| crystal | method | energy above hull (E_hull) [meV per atom] | cohesive energy E_c [eV atom⁻¹] | DOS at E_F [per eV per atom] | Sommerfeld constant without mass enhancement [mJ/(mol K²)] | density ρ [g/cm3] |
|---|---|---|---|---|---|---|
| O3-sodium titanium disulfide (NaTiS2) | DFT (r2SCAN) | 0.0 | 4.52 | 0.26 | 2.48 | 3.05 |